DFT results

## NaLiNb2O6 (space group R3)
r²SCAN results
unit cell volume (hexagonal axes): 358.9 Å³
number of atoms in the cell: 30

## In2GaSb3 (space group C2221)
PBE+D3 results
cell volume V (Z = 4): 809.1 Å³

## PbThI$_{6}$ (lead thorium iodide) (space group P$\bar{3}$1c)
r²SCAN+rVV10 results
cell volume (Z = 2): 709.8 Å³
volume per atom: 44.36 Å³

## Li$_{2}$RuNbO$_{6}$ (lithium ruthenium niobium oxide) (space group R3)
r²SCAN results
unit-cell volume (hexagonal axes): 305.1 Å³
number of formula units Z: 3

## BeCdGe$_{2}$As$_{4}$ (space group I$\bar{4}$)
HSE results
unit cell volume (Z = 2): 358.7 Å³

## KInPo (space group P2$_{1}$/m)
GGA-PBEsol results
conventional cell volume: 229.8 Å³
number of atoms in the cell: 6

## Ca$_{10}$Ge$_{16}$B$_{6}$O$_{51}$ (space group Pba2)
rev-vdW-DF2 results
unit cell volume (166 atoms): 1906 Å³

## NaMnCd3P3 (space group R3m)
r²SCAN+rVV10 results
cell volume (hexagonal axes): 1030 Å³
number of atoms in the cell: 48

## Ti$_{4}$Al$_{3}$Bi intermetallic (space group P4/nmm)
r²SCAN+rVV10 results
unit cell volume: 301.3 Å³
number of formula units Z: 2

## antifluorite Li$_{2}$Te
LDA results
cell volume (Z = 4): 255.4 Å³
volume per atom: 21.28 Å³

## Nb2SiC (space group P4/mmm)
MACE-MPA-0 (machine-learned potential) results
volume of the conventional unit cell: 55.90 Å³
number of atoms in the cell: 4

## Ca3Pt3Ga (space group Cmcm)
r²SCAN results
volume of the conventional unit cell: 612.6 Å³
number of formula units Z: 4
volume per atom: 21.88 Å³

## BaCa$_{3}$Mg$_{8}$N$_{8}$ (barium calcium magnesium nitride) (space group C2/m)
r²SCAN results
unit cell volume: 554.0 Å³
number of formula units Z: 2

## Na$_{2}$YAgIBr$_{5}$ (space group P1)
MACE-MPA-0 (machine-learned potential) results
unit-cell volume (Z = 1): 349.7 Å³

## Cu$_{2}$TaNb$_{3}$Sb$_{6}$ (copper tantalum niobium antimonide) (space group Fmm2)
PET-OMAD-S (machine-learned potential) results
volume of the conventional unit cell: 925.0 Å³
number of atoms in the cell: 48

## L12 Ni$_{3}$Ge (space group Pm$\bar{3}$m)
r²SCAN results
unit cell volume: 44.08 Å³
number of atoms in the cell: 4

## BiAsO$_{4}$ (space group C2/c)
r²SCAN+rVV10 results
volume of the conventional unit cell: 268.8 Å³
number of atoms in the cell: 24
volume per atom: 11.20 Å³

## Mg$_{4}$Pt$_{3}$AuGa$_{2}$ intermetallic (space group C2)
PET-OMat-S (machine-learned potential) results
cell volume: 364.0 Å³
number of atoms in the cell: 20

## Al$_{2}$SnTe (aluminum tin telluride) (space group I$\bar{4}$2d)
HSE results
cell volume V: 484.8 Å³
number of formula units Z: 4

## BaTcO4Br (space group C2/m)
r²SCAN+rVV10 results
volume of the conventional unit cell (28 atoms): 647.1 Å³

## L12 YPd$_{3}$ (space group Pm$\bar{3}$m)
GGA-PBE results
unit-cell volume: 70.36 Å³
number of formula units Z: 1
volume per atom: 17.59 Å³

## BaYbPCl (space group R3m)
MACE-MPA-0+D3(BJ) (machine-learned potential) results
volume of the unit cell (hexagonal axes, 12 atoms): 353.0 Å³

## KFeAsO$_{4}$ (space group R$\bar{3}$)
r²SCAN+U results
volume of the unit cell (hexagonal axes, 42 atoms): 645.5 Å³

## BiSbCl$_{6}$ (space group R3)
HSE06+D3 results
unit cell volume (hexagonal axes, 24 atoms): 751.9 Å³